First-principles data

* rhombohedral Ba₂NF(0001)/zircon-type ZrSiO₄(100) interface: r²SCAN+rVV10 with HSE06 band edges VBM of Ba₂NF relative to ZrSiO₄ 4.65 eV, CBM of Ba₂NF relative to ZrSiO₄ -0.00211 eV
* monoclinic Ba₃As₁₄(011)/hexagonal WSe₂(0001) interface: r²SCAN+rVV10 with HSE06 band edges VBM of Ba₃As₁₄ relative to WSe₂ -0.306 eV, CBM of Ba₃As₁₄ relative to WSe₂ 0.0367 eV
* cubic InSb(110)/zircon-type YVO₄(100) interface: r²SCAN+rVV10 with HSE06 band edges VBM of InSb relative to YVO₄ 4.10 eV, CBM of InSb relative to YVO₄ -0.265 eV
* cubic ScNiBi(110)/chalcopyrite CuAlTe₂(110) interface: r²SCAN+rVV10 with HSE06 band edges VBM of ScNiBi relative to CuAlTe₂ 1.24 eV, CBM of ScNiBi relative to CuAlTe₂ -0.670 eV
* sulvanite-type Cu₃TaTe₄(110)/orthorhombic NiFe₂O₄(100) [spinel (110)] interface: r²SCAN+rVV10 with HSE06 band edges VBM of Cu₃TaTe₄ relative to NiFe₂O₄ 1.23 eV, CBM of Cu₃TaTe₄ relative to NiFe₂O₄ 0.35 eV
* tetragonal Ba₃TiS₅(001)/orthorhombic RuP₂(101) interface: r²SCAN+rVV10 with HSE06 band edges VBM of Ba₃TiS₅ relative to RuP₂ -0.736 eV, CBM of Ba₃TiS₅ relative to RuP₂ 0.422 eV
* β-ZrMo₂O₈(001)/rhombohedral Ba₂NF(101̄4) interface: r²SCAN+rVV10 with HSE06 band edges VBM of ZrMo₂O₈ relative to Ba₂NF -3.28 eV, CBM of ZrMo₂O₈ relative to Ba₂NF -0.79 eV
* cubic PbSe(111)/wurtz-kesterite Ag₂ZnSiS₄(010) interface: r²SCAN+rVV10 with HSE06 band edges VBM of PbSe relative to Ag₂ZnSiS₄ 2.26 eV